DFT results

Q: What does the study of doping limits (r2SCAN, against HSE06's band edges) give for low-pressure magnesium boron nitride?
A: The n-type Fermi-level limit below E_C is -0.96 eV, the p-type Fermi-level pinning energy above the valence-band maximum is 0.67 eV and the lower of the n-type and p-type doping limits is -0.96 eV.

Q: What does the study of doping limits (r2SCAN+rVV10, against HSE06's band edges) give for monoclinic AgAlTeSe (Cc)?
A: The n-type Fermi-level limit below E_C is 1.00 eV and the p-type Fermi-level pinning energy above the valence-band maximum is 0.04 eV.

Q: What does the study of doping limits (r2SCAN+rVV10, against HSE06's band edges) give for rhombohedral Sb2SiTe4 (R-3m)?
A: The n-type Fermi-level limit below E_C is 0.82 eV and the p-type Fermi-level pinning energy above the valence-band maximum is 0.56 eV.

Task: estimate the the study of doping limits (r2SCAN, against HSE06's band edges) result for hexagonal lithium borocarbide (P63/mmc).
Answer: n-type Fermi-level limit below E_C -0.995 eV and p-type Fermi-level pinning energy above the valence-band maximum -0.62 eV

Q: What does the study of doping limits (r2SCAN+rVV10, against HSE06's band edges) give for monoclinic ordered AgGaTe1.5S0.5 (C2)?
A: The n-type Fermi-level limit below E_C is 0.57 eV and the p-type Fermi-level pinning energy above the valence-band maximum is -0.15 eV.

Task: estimate the the study of doping limits (r2SCAN, against HSE06's band edges) result for orthorhombic Cs2NaGaP2 (Ibam).
Answer: n-type Fermi-level limit below E_C 0.28 eV, p-type Fermi-level pinning energy above the valence-band maximum 0.08 eV and max(n-type doping limit below CBM, p-type doping limit above VBM) 0.28 eV

Q: What does the study of doping limits (r2SCAN+rVV10, against HSE06's band edges) give for monoclinic silver carbonate (P21/m)?
A: The n-type Fermi-level limit below E_C is 0.46 eV and the p-type Fermi-level pinning energy above the valence-band maximum is -1.11 eV.